tetragonal RbF·2H2O in I4mm, #107 was studied in r²SCAN+rVV10, where its volume of the conventional unit cell equals 174.1 Å³, its number of formula units Z equals 2 and its volume per atom equals 10.88 Å³.
cubic TiSi in Fm-3m, #225 was studied in LDA, where its volume of the conventional unit cell equals 124.6 Å³ and its number of atoms in the cell equals 8.
Within HSE, ZnAl2Te4 in I-4 is found to have a volume of the conventional unit cell of 435.3 Å³ and a number of atoms in the cell of 14.
monoclinic BiI2O6Br in C2, #5 was studied in vdW-DF3-opt2, where its volume of the conventional unit cell equals 371.6 Å³, its number of atoms in the cell equals 20 and its volume per atom equals 18.58 Å³.